Computed values

At the r2SCAN+rVV10 level, NaCl-type HgPo shows an elastic constant (C11) of 92.7 GPa, an elastic constant (C12) of 34.7 GPa and an elastic constant (C44) of 11.4 GPa.
At the r2SCAN meta-GGA level, Y2Ga3 in Fdd2 shows an elastic constant (C11) of 136 GPa, an elastic constant (C12) of 50.1 GPa, an elastic constant (C13) of 37.9 GPa, an elastic constant (C22) of 140 GPa, an elastic constant (C23) of 52.0 GPa and an elastic constant (C33) of 146 GPa.
At the r2SCAN meta-GGA level, orthorhombic Y3BO6 in Cmc2_1 shows an elastic constant (C44) of 66.7 GPa, an elastic constant (C55) of 66.4 GPa and an elastic constant (C66) of 52.3 GPa.
At the r2SCAN meta-GGA level, monoclinic Nb2V3P2 in C2/m shows an elastic constant (C46) of 3.3 GPa.
At the r2SCAN+U level, triclinic Cr3Ti4(PO4)6 in P-1 shows an elastic constant (C44) of 62.9 GPa, an elastic constant (C55) of 42.6 GPa, an elastic constant (C66) of 48.4 GPa, an elastic constant (C14) of -11.2 GPa, an elastic constant (C15) of -19.7 GPa and an elastic constant (C16) of 0.4 GPa.
According to r2SCAN meta-GGA, trigonal PbCu2SiS4 in P3_221 has an elastic constant (C11) of 98.1 GPa, an elastic constant (C12) of 37.1 GPa, an elastic constant (C13) of 41.3 GPa, an elastic constant (C33) of 109 GPa, an elastic constant (C44) of 22.0 GPa and an elastic constant (C14) of -2.2 GPa.
At the r2SCAN meta-GGA level, ScNi2B2 in I4/mmm shows an elastic constant (C11) of 302 GPa, an elastic constant (C12) of 188 GPa, an elastic constant (C13) of 150 GPa, an elastic constant (C33) of 365 GPa, an elastic constant (C44) of 158 GPa and an elastic constant (C66) of 176 GPa.
According to r2SCAN meta-GGA, Zr2SnC MAX phase has an elastic constant (C11) of 241 GPa, an elastic constant (C12) of 68.9 GPa, an elastic constant (C13) of 91.6 GPa, an elastic constant (C33) of 247 GPa and an elastic constant (C44) of 95.4 GPa.
At the r2SCAN meta-GGA level, orthorhombic La4Cu3Ag in Pmm2 shows an elastic constant (C11) of 60.1 GPa, an elastic constant (C12) of 39.2 GPa, an elastic constant (C13) of 46.4 GPa, an elastic constant (C22) of 75.1 GPa, an elastic constant (C23) of 38.6 GPa and an elastic constant (C33) of 56.8 GPa.
At the r2SCAN meta-GGA level, PbNbS2 in P63/mmc shows an elastic constant (C11) of 155 GPa, an elastic constant (C12) of 52.3 GPa, an elastic constant (C13) of 20.8 GPa, an elastic constant (C33) of 182 GPa and an elastic constant (C44) of 6.9 GPa.
At the r2SCAN meta-GGA level, monoclinic KAlP4O12 in C2/m shows an elastic constant (C46) of -2.0 GPa.
According to r2SCAN meta-GGA, AgSc(SeO4)2 in C2/m has an elastic constant (C11) of 65.1 GPa, an elastic constant (C12) of 41.1 GPa, an elastic constant (C13) of 23.6 GPa, an elastic constant (C22) of 141 GPa, an elastic constant (C23) of 39.5 GPa and an elastic constant (C33) of 44.7 GPa.
At the r2SCAN meta-GGA level, tetragonal HfTaV2Ge2 in P4mm shows an elastic constant (C11) of 218 GPa, an elastic constant (C12) of 190 GPa, an elastic constant (C13) of 90.9 GPa, an elastic constant (C33) of 342 GPa, an elastic constant (C44) of 87.6 GPa and an elastic constant (C66) of 172 GPa.
According to r2SCAN meta-GGA, orthorhombic Y2Fe3 in Cmce has an elastic constant (C44) of 36.3 GPa, an elastic constant (C55) of 49.3 GPa and an elastic constant (C66) of 24.5 GPa.
According to r2SCAN+U, triclinic ZnNi3B4O10 in P1 has an elastic constant (C45) of -11.9 GPa, an elastic constant (C46) of 11.9 GPa and an elastic constant (C56) of -9.1 GPa.
At the r2SCAN meta-GGA level, Zr5Si2Sb in I4/mcm shows an elastic constant (C11) of 260 GPa, an elastic constant (C12) of 62.0 GPa, an elastic constant (C13) of 84.8 GPa, an elastic constant (C33) of 174 GPa, an elastic constant (C44) of 74.0 GPa and an elastic constant (C66) of 80.7 GPa.
At the r2SCAN meta-GGA level, TaAuAl2 in P4/mmm shows an elastic constant (C11) of 258 GPa, an elastic constant (C12) of 138 GPa, an elastic constant (C13) of 110 GPa, an elastic constant (C33) of 238 GPa, an elastic constant (C44) of 73.1 GPa and an elastic constant (C66) of 107 GPa.
According to r2SCAN+U, tetragonal BaNi2Sn2O7 in I4/mmm has an elastic constant (C11) of 320 GPa, an elastic constant (C12) of 96.4 GPa, an elastic constant (C13) of 97.3 GPa, an elastic constant (C33) of 274 GPa, an elastic constant (C44) of 85.9 GPa and an elastic constant (C66) of 88.8 GPa.
At the r2SCAN+rVV10 level, monoclinic Ba2GaSnP in P2_1/m shows an elastic constant (C46) of -2.9 GPa.
At the r2SCAN meta-GGA level, Zr2Co3Ni in R-3m shows an elastic constant (C11) of 284 GPa, an elastic constant (C12) of 145 GPa, an elastic constant (C13) of 97.1 GPa, an elastic constant (C33) of 214 GPa, an elastic constant (C44) of 60.7 GPa and an elastic constant (C14) of 13.4 GPa.
At the r2SCAN+rVV10 level, C8H10F3N3O3 in P-1 shows an elastic constant (C44) of 8.1 GPa, an elastic constant (C55) of 4.9 GPa, an elastic constant (C66) of 9.5 GPa, an elastic constant (C14) of 0.1 GPa, an elastic constant (C15) of -1.8 GPa and an elastic constant (C16) of 4.4 GPa.
At the r2SCAN meta-GGA level, orthorhombic Ca5NbN4F2 in Amm2 shows an elastic constant (C44) of 24.0 GPa, an elastic constant (C55) of 21.8 GPa and an elastic constant (C66) of 37.1 GPa.
According to r2SCAN meta-GGA, orthorhombic CoC2N4H2 in Pnnm has an elastic constant (C44) of 11.0 GPa, an elastic constant (C55) of 2.7 GPa and an elastic constant (C66) of 56.6 GPa.
At the r2SCAN+rVV10 level, CaLa3Sb4 in Pm-3m shows an elastic constant (C11) of 120 GPa, an elastic constant (C12) of 18.6 GPa and an elastic constant (C44) of 10.2 GPa.
According to r2SCAN meta-GGA, monoclinic La2AgSi in P2_1/m has an elastic constant (C44) of 37.2 GPa, an elastic constant (C55) of 14.4 GPa, an elastic constant (C66) of 29.3 GPa, an elastic constant (C15) of -1.9 GPa, an elastic constant (C25) of 2.2 GPa and an elastic constant (C35) of 3.3 GPa.
According to r2SCAN meta-GGA, rhombohedral Sc4Ru3Al in R-3m has an elastic constant (C11) of 195 GPa, an elastic constant (C12) of 109 GPa, an elastic constant (C13) of 92.9 GPa, an elastic constant (C33) of 214 GPa, an elastic constant (C44) of 60.1 GPa and an elastic constant (C14) of -9.0 GPa.
According to r2SCAN meta-GGA, orthorhombic ErIrGe2 in Immm has an elastic constant (C11) of 214 GPa, an elastic constant (C12) of 64.0 GPa, an elastic constant (C13) of 115 GPa, an elastic constant (C22) of 285 GPa, an elastic constant (C23) of 92.8 GPa and an elastic constant (C33) of 205 GPa.
At the r2SCAN+rVV10 level, monoclinic AgSn2Sb3 in Cc shows an elastic constant (C46) of -4.9 GPa.
At the r2SCAN meta-GGA level, trigonal Ti7Ga2 in P-3m1 shows an elastic constant (C11) of 175 GPa, an elastic constant (C12) of 91.4 GPa, an elastic constant (C13) of 62.3 GPa, an elastic constant (C33) of 196 GPa, an elastic constant (C44) of 55.3 GPa and an elastic constant (C14) of 17.5 GPa.
At the r2SCAN+U level, orthorhombic Mn3TeO8 in Cmc2_1 shows an elastic constant (C44) of 57.0 GPa, an elastic constant (C55) of 66.2 GPa and an elastic constant (C66) of 63.1 GPa.
At the r2SCAN+rVV10 and r2SCAN level, AgAlSnSe4 in I-4 shows an elastic constant (C11) of 48.4 GPa, an elastic constant (C12) of 21.5 GPa, an elastic constant (C13) of 32.2 GPa, an elastic constant (C33) of 49.5 GPa, an elastic constant (C44) of 23.8 GPa and an elastic constant (C66) of 18.8 GPa.
According to r2SCAN meta-GGA, tetragonal ZrAuAl2 in P4/mmm has an elastic constant (C11) of 208 GPa, an elastic constant (C12) of 98.8 GPa, an elastic constant (C13) of 85.4 GPa, an elastic constant (C33) of 197 GPa, an elastic constant (C44) of 78.2 GPa and an elastic constant (C66) of 79.1 GPa.